Formula, Symmetry, Theory, r²SCAN bandgap excluding SOC [eV], measured
AgHgRhF6, P-31c, r2SCAN, 1.08, -
BaCuScTe2Se, Cmcm, r2SCAN, 0.54, -
calcite-type InBO3, R-3c, r2SCAN, 3.58, "band gap 5.3 eV (calcite type, powder)"
C14H13NO5, P-1, r2SCAN, 2.56, -
C10H16N8O3, I41, r2SCAN, 3.41, -
Li6FeH8, Fm-3m, r2SCAN, 1.26, -
PbGeO3, R-3, r2SCAN, 3.19, "PbGeO3 (phase not stated): optical gap 3.94 eV (powder, nanostructure, flower-like microstructures of nanorods 100-300 nm wide, optical absorption edge)"
Tl2CS3, C2/c, r2SCAN, 1.70, -